First-principles data

vdW-DF run on CdSn4Se5 (I4/m, #87) finished: volume of the conventional unit cell = 595.2 Å³, number of formula units Z = 2
PBE+D3(BJ) run on As2Te2ClI (P3m1) finished: unit cell volume = 171.3 Å³, number of formula units Z = 1
r²SCAN run on BaCaSnBi (Pmmm, #47) finished: volume of the unit cell = 136.0 Å³, number of formula units Z = 1
r2SCAN+U run on iron(II) titanate (FeTiO3) (Cc, #9) finished: cell volume = 210.8 Å³, number of formula units Z = 4
r2SCAN+U run on BaSr3Ca4Co4(PO4)8 (P1, #1) finished: volume of the unit cell = 664.6 Å³, number of formula units Z = 1
MACE-MPA-0 (machine-learned potential) run on B2 TaRu (Pm-3m, #221) finished: conventional cell volume (2 atoms) = 31.79 Å³
r²SCAN run on mercurous sulfate (Hg2SO4) (I-4m2, #119) finished: volume of the conventional unit cell (Z = 2) = 259.6 Å³
vdW-DF3-opt2 run on Sb4Te2S (R-3m, #166) finished: conventional cell volume (hexagonal axes) = 630.6 Å³, number of atoms in the cell = 21, volume per atom = 30.03 Å³
MACE-MPA-0 (machine-learned potential) run on GaAlN2 (I41/amd, #141) finished: unit cell volume = 144.9 Å³, number of formula units Z = 4, volume per atom = 9.055 Å³
EAM (force field) run on TaAu2 (Immm, #71) (remark: doubtful: it relaxed to a cell whose proportions differ from the given one's by over 8%) finished: unit-cell volume = 107.4 Å³, number of formula units Z = 2
PBEsol run on CrAg3Te4 (Ima2, #46) finished: cell volume (Z = 4) = 824.8 Å³
PBE run on SnSi4C5 (I-4m2, #119) finished: unit cell volume = 230.6 Å³, number of atoms in the cell = 20
LDA run on CuSnO2 (P4/nmm, #129) finished: cell volume V (8 atoms) = 107.2 Å³, volume per atom = 13.39 Å³
PBEsol run on NiPd3InSb (P3m1) finished: conventional cell volume (6 atoms) = 95.21 Å³, volume per atom = 15.87 Å³
PBEsol run on Pb2GaNbO6 (Fm-3m, #225) finished: unit-cell volume (Z = 4) = 496.8 Å³, volume per atom = 12.42 Å³
r²SCAN run on scandium monoxide (ScO) (Pmmn, #59) finished: volume of the unit cell = 172.7 Å³, number of atoms in the cell = 12
PBEsol run on VAuZn2 (P4/mmm) finished: unit cell volume (Z = 1) = 57.19 Å³, volume per atom = 14.30 Å³
PET-OMAD-S (machine-learned potential) run on Cu2As (P4/nmm, #129) finished: unit cell volume (Z = 2) = 82.46 Å³, volume per atom = 13.74 Å³
r2SCAN+U+rVV10 run on CaMn5Br12 (C2/m, #12) finished: unit-cell volume = 999.0 Å³, number of atoms in the cell = 36, volume per atom = 27.75 Å³
PBEsol run on Sr2HfTiO6 (P4/mmm, #123) finished: unit cell volume = 127.8 Å³, number of atoms in the cell = 10
r²SCAN run on UAs (Pm-3m) finished: volume of the unit cell (Z = 1) = 44.21 Å³
LDA run on H2InFeS4 (Pm, #6) finished: cell volume V (8 atoms) = 127.5 Å³
r²SCAN run on spinel copper cobalt sulfide finished: unit-cell volume (56 atoms) = 837.8 Å³
r²SCAN run on WMo (R3) finished: volume of the conventional unit cell (hexagonal axes, 24 atoms) = 385.8 Å³, volume per atom = 16.08 Å³